Computed values

* monoclinic Sr3RuO5 in C2/c: r2SCAN theoretical density 5.64 g/cm3, formation energy with respect to competing phases 29 meV/atom, cohesion energy 5.34 eV atom⁻¹
* monoclinic Ir2SbAsSe2 in P21: r2SCAN wavenumber of the lowest-lying optical phonon at the Brillouin zone centre (negative if imaginary) 108.7 cm-1, average high-frequency dielectric constant 15.78, long-wavelength refractive index n∞ averaged over polarisation directions 3.972
* Si0.585C0.415:H glass (35 at.% H, mass density 2.136 g cm⁻³): r2SCAN+rVV10 (remark: a learned potential made the glass; the alloy has partly unmixed; this method failed its lab check; its conductivities tend to be low) AF thermal conductivity at 300 K 0.723 W/mK, heat diffusivity at 300 K 0.387 mm²/s
* Rh (100) [Fm-3m] on a Ba4Sb2O (001) [I4/mmm] substrate: r2SCAN+rVV10 with HSE06 band edges (remark: this method failed a lab check: a barrier's change between two metals on one substrate) n-type SBH -0.0861 eV, p-type SBH 1.04 eV
* Ni3Sn-type Ni3In, gap: HSE06, wavelength: 193, period: 100, width: 30, height: 150: r2SCAN, with independent particles real part of the film's complex refractive index at 193 nm 1.39, 193 nm k value of the film 1.81
* Pmmn Ag3Sn(100) on R-3m Bi2Te3(0001): r2SCAN+rVV10 minimum interfacial distance 2.92 Å
* Fm-3m Au(111) on Pnma Ca2Ge(011), fit 2: r2SCAN+rVV10 (remark: this method failed a lab check: work of separation) work per unit area to separate the interface into two free surfaces 1.96 J/m^2
* hexagonal In2Ta3Se6 in P-6m2: r2SCAN+rVV10 interband ε2 at 3 eV 11, interband ε2 at 5 eV 14
* tetragonal BaRuP in P4/nmm, (101)-oriented surface, 7.4 Å film: MACE-MPA-0 (machine-learned potential) surface energy γ 0.7 J/m^2
* trigonal In3SeCl7 in P3m1: r2SCAN+rVV10 shifted to the HSE06 gap threshold energy for direct absorption of 1 per micrometer 3.77 eV, theoretical blueshift of the absorption onset from the bandgap 0.07 eV, threshold energy for direct absorption of 10 per micrometer 4.22 eV, absorption coefficient at 589 nm from direct transitions 0.00 per μm, ideal PCE at 0.5 μm absorber thickness (direct transitions only) 0.3 %
* monoclinic FrAl2F7 in P2/m: r2SCAN hole effective mass along the b axis 3.8 mₑ, hole eff. mass (7° from [10−1]) 28 mₑ
* monoclinic lanthanum disilicate in C2/m: r2SCAN vibrational frequency with the highest IR intensity 889 cm-1, integrated IR intensity (strongest peak) 2298 km/mol, total integrated IR intensity 9923 km/mol, highest polar longitudinal optical phonon frequency 1080 cm-1
* monoclinic Hf4PtS10 in C2/m, 2D sheet, 2 layers: rVV10 cleaving energy 0.4 J/m^2
* hexagonal SrMgAg in P-62m: r2SCAN unscreened free-carrier plasma energy ħω_p 3.99 eV, lowest unscreened intraband plasma energy over electric-field directions 3.71 eV, lowest plasmon energy 8.11 eV, localized surface plasmon resonance quality factor −ε1/ε2 at 633 nm 1.5, opaque-surface solar absorptance α_sol 25 %, fraction of daylight transmitted by a 10-nm-thick film 44 %
* HfV2O7 in Pa-3: HSE06 theoretical width of the largest electronic gap close to EF 4.240 eV, theoretical E_gap (HOMO-LUMO) 4.240 eV
* tetragonal MoNiAu2 in P4mm, (110)-oriented surface, 5.8 Å film: HSE06 (remark: doubtful: it includes the strain energy of another functional's geometry) surface energy γ 1.6 J/m^2
* rhombohedral Ba2CdCu in R3m, on the lattice of Ba2AgCu: HSE06 theoretical bandgap energy 0.0 eV
* monoclinic C10H10Cl2Cr2N2O6 in P21/c: r2SCAN+rVV10 N 2p orbital occupancy per atom 3.5, mean energy of the filled nitrogen 2p states measured from the valence band edge -6.42 eV, H 1s orbital occupancy per atom 0.6, mean energy of the filled hydrogen 1s states measured from the valence band edge -5.88 eV, Cr 3d orbital occupancy per atom 4.0, mean energy of the filled chromium 3d states measured from the valence band edge -3.24 eV
* orthorhombic CsTl3Po2 in Immm: r2SCAN+rVV10 energy above the ground-state hull 19 meV/atom, cohesion energy 2.57 eV atom⁻¹, theoretical density 7.88 g/cm3, SOC-corrected formation energy -0.396 eV atom⁻¹
* CaGe4O9 in C2, interstitial Ge, in the growth that favours it most: r2SCAN with HSE06 band edges E_form at the VBM (q = +4) -8.34 eV, E_form at the VBM (q = +3) -6.45 eV, E_form at the VBM (q = +2) -5.27 eV, E_form at the VBM (q = +1) -1.15 eV, E_form at the VBM (q = -1) 8.10 eV, E_form at the VBM (q = -2) 12.61 eV
* tetragonal La2YAlO in P4/mmm: r2SCAN bulk elastic modulus 74 GPa
* YPd3S4 in Pm-3n: r2SCAN theoretical density 6.00 g/cm3, formation energy with respect to competing phases 4 meV/atom, cohesion energy 4.58 eV atom⁻¹, density of states at the Fermi energy 0.42 per eV per atom
* orthorhombic Li2MgSnS4 in Pmn21: r2SCAN bulk elastic modulus 40 GPa
* GaAlO3 in Pna21: r2SCAN average phonon frequency of the Ga atoms 237 cm-1, average phonon frequency of the Al atoms 446 cm-1, average phonon frequency of the O atoms 507 cm-1